Compound  Space group  Case  Method  Remark  Result
AgZnVO4  I-4  Nd substitutional on Ag, at the chemical potentials of the host's decomposition phases  r2SCAN with HSE06 band edges  further charges may be stable  formation energy E_f of the defect with charge +2 for a Fermi level at the top of the valence band -0.77 eV; formation energy E_f of the defect with charge +1 for a Fermi level at the top of the valence band 1.54 eV; formation energy E_f of the defect with charge 0 for a Fermi level at the top of the valence band 4.32 eV
NdBi2O4I  P4/mmm  vacancy on the Nd sublattice, defect formation energy minimized over growth conditions  r2SCAN with HSE06 band edges  -  formation energy E_f of the defect with charge +2 for a Fermi level at the top of the valence band 6.07 eV; formation energy E_f of the defect with charge +1 for a Fermi level at the top of the valence band 6.21 eV; formation energy E_f of the defect with charge -2 for a Fermi level at the top of the valence band 7.37 eV; formation energy E_f of the defect with charge -3 for a Fermi level at the top of the valence band 7.95 eV
NaPO3 (sodium metaphosphate)  P-1  Mg substitutional on Na, most favourable growth environment for this defect, position 2i, (x, y, z) = (0.26, 0.48, 0.01)  r2SCAN with HSE06 band edges  further charges may be stable  formation energy E_f of the defect with charge +1 for a Fermi level at the top of the valence band -3.02 eV
Ga7AlP8  F-43m  Ga on Al's site, in the growth that favours it most  r2SCAN with HSE06 band edges  -  formation energy E_f of the defect with charge 0 for a Fermi level at the top of the valence band -0.01 eV
Ag2HgSnTe2S2  C2  La substitutional on Hg, defect formation energy minimized over growth conditions  r2SCAN+rVV10 with HSE06 band edges  -  formation energy E_f of the defect with charge +1 for a Fermi level at the top of the valence band 1.15 eV; formation energy E_f of the defect with charge 0 for a Fermi level at the top of the valence band 1.79 eV; formation energy E_f of the defect with charge -1 for a Fermi level at the top of the valence band 3.10 eV
Y2(CN2)3  R-3c  interstitial Cu, in the growth that favours it most  r2SCAN with HSE06 band edges  further charges may be stable  formation energy E_f of the defect with charge +2 for a Fermi level at the top of the valence band -1.29 eV; formation energy E_f of the defect with charge +1 for a Fermi level at the top of the valence band -0.99 eV; formation energy E_f of the defect with charge 0 for a Fermi level at the top of the valence band 3.09 eV; formation energy E_f of the defect with charge -1 for a Fermi level at the top of the valence band 6.52 eV
BaTe2 (barium ditelluride)  I4/mcm  As substitutional on Te, defect formation energy minimized over growth conditions  r2SCAN+rVV10 with HSE06 band edges  -  formation energy E_f of the defect with charge +1 for a Fermi level at the top of the valence band 1.60 eV; formation energy E_f of the defect with charge 0 for a Fermi level at the top of the valence band 1.33 eV; formation energy E_f of the defect with charge -1 for a Fermi level at the top of the valence band 1.64 eV
ZnWN2  P63/mmc  Re substitutional on W, at the chemical potentials of the host's decomposition phases  r2SCAN with HSE06 band edges  further charges may be stable  formation energy E_f of the defect with charge +1 for a Fermi level at the top of the valence band 1.83 eV; formation energy E_f of the defect with charge 0 for a Fermi level at the top of the valence band 2.78 eV
BaSm2PtO5  P4/mbm  vacancy on the Pt sublattice, defect formation energy minimized over growth conditions  r2SCAN with HSE06 band edges  further charges may be stable  formation energy E_f of the defect with charge +2 for a Fermi level at the top of the valence band 2.51 eV; formation energy E_f of the defect with charge 0 for a Fermi level at the top of the valence band 2.96 eV; formation energy E_f of the defect with charge -2 for a Fermi level at the top of the valence band 3.90 eV
Rb2Na3ReO6  C2/m  N substitutional on O, 8j site at (0.22, 0.37, 0.7), most favorable growth conditions for the defect  r2SCAN with HSE06 band edges  -  formation energy E_f of the defect with charge +2 for a Fermi level at the top of the valence band -1.20 eV; formation energy E_f of the defect with charge +1 for a Fermi level at the top of the valence band 0.41 eV; formation energy E_f of the defect with charge 0 for a Fermi level at the top of the valence band 2.34 eV; formation energy E_f of the defect with charge -1 for a Fermi level at the top of the valence band 4.42 eV
LaZnPO  P4/nmm  Ni on Zn's site, in the growth that favours it most  r2SCAN with HSE06 band edges  further charges may be stable  formation energy E_f of the defect with charge +2 for a Fermi level at the top of the valence band 1.02 eV; formation energy E_f of the defect with charge 0 for a Fermi level at the top of the valence band 0.88 eV; formation energy E_f of the defect with charge -1 for a Fermi level at the top of the valence band 1.69 eV; formation energy E_f of the defect with charge -2 for a Fermi level at the top of the valence band 2.90 eV
Cd2SnSiP4  I-4  Tm substitutional on Cd, Wyckoff position 2c at (0, 0.5, 0.25), growth conditions giving the defect its lowest formation energy  r2SCAN with HSE06 band edges  -  formation energy E_f of the defect with charge +1 for a Fermi level at the top of the valence band 0.56 eV; formation energy E_f of the defect with charge 0 for a Fermi level at the top of the valence band 2.40 eV; formation energy E_f of the defect with charge -1 for a Fermi level at the top of the valence band 4.28 eV; formation energy E_f of the defect with charge -2 for a Fermi level at the top of the valence band 6.58 eV; formation energy E_f of the defect with charge -3 for a Fermi level at the top of the valence band 8.89 eV
MgO  Fm-3m  interstitial Ti, in the growth that favours it most  r2SCAN with HSE06 band edges  further charges may be stable  formation energy E_f of the defect with charge +1 for a Fermi level at the top of the valence band 6.81 eV; formation energy E_f of the defect with charge 0 for a Fermi level at the top of the valence band 12.92 eV
Cu2ZnSnSe3S  P1  interstitial H atom, defect formation energy minimized over growth conditions  r2SCAN with HSE06 band edges  -  formation energy E_f of the defect with charge +1 for a Fermi level at the top of the valence band 1.01 eV; formation energy E_f of the defect with charge 0 for a Fermi level at the top of the valence band 1.91 eV; formation energy E_f of the defect with charge -1 for a Fermi level at the top of the valence band 2.82 eV
Ca3Al2O6  I4/mmm  Cl on O's site, site 4e at 0 0 0.3, in the growth that favours it most  r2SCAN with HSE06 band edges  -  formation energy E_f of the defect with charge +1 for a Fermi level at the top of the valence band -0.06 eV; formation energy E_f of the defect with charge 0 for a Fermi level at the top of the valence band 3.02 eV; formation energy E_f of the defect with charge -1 for a Fermi level at the top of the valence band 6.61 eV
Ba2Si3O8 (dibarium trisilicate)  P21/c  Al substitutional on Si, 4e position (0.47, 0.68, 0.31), grown under conditions most conducive to this defect  r2SCAN with HSE06 band edges  -  formation energy E_f of the defect with charge +1 for a Fermi level at the top of the valence band 3.04 eV; formation energy E_f of the defect with charge 0 for a Fermi level at the top of the valence band 2.27 eV; formation energy E_f of the defect with charge -1 for a Fermi level at the top of the valence band 3.52 eV
MgSiAsP  I212121  C substitutional on P, defect formation energy minimized over growth conditions  r2SCAN with HSE06 band edges  -  formation energy E_f of the defect with charge +1 for a Fermi level at the top of the valence band 3.26 eV; formation energy E_f of the defect with charge 0 for a Fermi level at the top of the valence band 3.09 eV; formation energy E_f of the defect with charge -1 for a Fermi level at the top of the valence band 3.23 eV
Ag3SbS4  I-42m  Ag vacancy, site 2a at 0 0 0, in the growth that favours it most  r2SCAN with HSE06 band edges  -  formation energy E_f of the defect with charge 0 for a Fermi level at the top of the valence band 1.19 eV; formation energy E_f of the defect with charge -1 for a Fermi level at the top of the valence band 1.26 eV
MgCdSn2As4  I-4  Sb substitutional on Sn, Wyckoff 2d, x = 0, y = 0.5, z = 0.75, most favourable chemical potentials for this defect  r2SCAN+rVV10 with HSE06 band edges  -  formation energy E_f of the defect with charge +1 for a Fermi level at the top of the valence band 0.12 eV; formation energy E_f of the defect with charge 0 for a Fermi level at the top of the valence band 0.96 eV
HP2-silicon disulfide  -  B substitutional on Si, 4e position (0.06, 0.14, 0.34), grown under conditions most conducive to this defect  r2SCAN with HSE06 band edges  further charges may be stable  formation energy E_f of the defect with charge 0 for a Fermi level at the top of the valence band 1.55 eV; formation energy E_f of the defect with charge -1 for a Fermi level at the top of the valence band 2.70 eV
Y4Ga2O9  P21/c  Y self-interstitial, defect formation energy minimized over growth conditions  r2SCAN with HSE06 band edges  further charges may be stable  formation energy E_f of the defect with charge +3 for a Fermi level at the top of the valence band -6.57 eV
Rb2Mg5As4  Cmcm  interstitial H atom, defect formation energy minimized over growth conditions  r2SCAN+rVV10 with HSE06 band edges  -  formation energy E_f of the defect with charge +1 for a Fermi level at the top of the valence band 0.68 eV; formation energy E_f of the defect with charge -1 for a Fermi level at the top of the valence band 2.93 eV
Ba4Nb2TeO12  R3m  interstitial O, in the growth that favours it most  r2SCAN with HSE06 band edges  further charges may be stable  formation energy E_f of the defect with charge -2 for a Fermi level at the top of the valence band 7.56 eV
Li2CN2 (lithium cyanamide)  I4/mmm  Na substitutional on Li, defect formation energy minimized over growth conditions  r2SCAN with HSE06 band edges  -  formation energy E_f of the defect with charge 0 for a Fermi level at the top of the valence band 0.52 eV